Computed values

Calculations on SrCuN (P42/mmc) with DFT-r2SCAN yield a unit-cell volume (Z = 2) of 103.9 Å³.
Calculations on CeCuSi (P6_3/mmc) with MACE-MPA-0 (machine-learned potential) yield a unit-cell volume of 119.2 Å³, a number of atoms in the cell of 6 and a volume per atom of 19.87 Å³.
Calculations on PtAlSi (F-43m) with DFT-r2SCAN yield a unit-cell volume (Z = 4) of 195.0 Å³.
Calculations on AuCuAgSn (Ama2) with DFT-r2SCAN yield a unit-cell volume of 283.6 Å³ and a number of formula units Z of 4.
Calculations on cubic perovskite BaZrO3 with DFT (LDA) yield a unit-cell volume (Z = 1) of 71.64 Å³ and a volume per atom of 14.33 Å³.
Calculations on Ba4SrCaO6 (C2/m) with DFT-HSE06 yield a unit-cell volume of 461.2 Å³ and a number of atoms in the cell of 24.
Calculations on TaNb3N4 (Imm2) with DFT-r2SCAN yield a unit-cell volume (16 atoms) of 173.6 Å³.
Calculations on TaWGe (P-62m) with PET-OMat-S (machine-learned potential) yield a unit-cell volume (Z = 3) of 146.0 Å³.
With DFT-PBE, we obtain for NbP (I4_1md) a unit-cell volume (Z = 4) of 127.8 Å³ and a volume per atom of 15.98 Å³.
Calculations on Ba3Al2SnO8 (Cm) with rigid-ion Morse (force field) yield a unit-cell volume of 381.9 Å³ and a number of formula units Z of 2.
With DFT-PBEsol, we obtain for PtNiCu2Al6 (Cm) a unit-cell volume (20 atoms) of 293.2 Å³ and a volume per atom of 14.66 Å³.
Calculations on Cs3RbSe2 (Fmmm) with SevenNet-0+D3(BJ) (machine-learned potential) yield a unit-cell volume of 2291 Å³, a number of formula units Z of 8 and a volume per atom of 47.73 Å³.